Simulation summary

KMnO2 (Pmmn) by r2SCANh → calculated bandgap energy 3.46 eV